[r2SCAN, for the best-conducting or the mean polarisation] CaAlSi3 (space group P3m1): photon energy at which the imaginary part of the interband dielectric function reaches 1 (highest-conductivity polarization or polarization average) = 0.53 eV
[r2SCAN, for the best-conducting or the mean polarisation] Ba2Sb (space group I4/mmm): photon energy at which the imaginary part of the interband dielectric function reaches 1 (highest-conductivity polarization or polarization average) = 0.34 eV
[r2SCAN+rVV10, for the best-conducting or the mean polarisation] LuBr (space group R-3m): photon energy at which the imaginary part of the interband dielectric function reaches 1 (highest-conductivity polarization or polarization average) = 0.31 eV, lowest plasmon resonance energy (max-conductivity or avg. polarization) = 12.51 eV
[r2SCAN+rVV10, for the best-conducting or the mean polarisation] NaCaTa2O6 (space group Amm2): photon energy at which the imaginary part of the interband dielectric function reaches 1 (highest-conductivity polarization or polarization average) = 0.94 eV, lowest plasmon resonance energy (max-conductivity or avg. polarization) = 2.06 eV
[r2SCAN+rVV10, for the best-conducting or the mean polarisation] Li2MgBi (space group Fm-3m): photon energy at which the imaginary part of the interband dielectric function reaches 1 (highest-conductivity polarization or polarization average) = 1.31 eV, lowest plasmon resonance energy (max-conductivity or avg. polarization) = 1.38 eV
[r2SCAN, for the best-conducting or the mean polarisation] Li2H (space group P-3m1): photon energy at which the imaginary part of the interband dielectric function reaches 1 (highest-conductivity polarization or polarization average) = 2.88 eV, lowest plasmon resonance energy (max-conductivity or avg. polarization) = 2.60 eV
[r2SCAN+rVV10, for the best-conducting or the mean polarisation] Tl2NiSe2 (space group Pbam): photon energy at which the imaginary part of the interband dielectric function reaches 1 (highest-conductivity polarization or polarization average) = 0.63 eV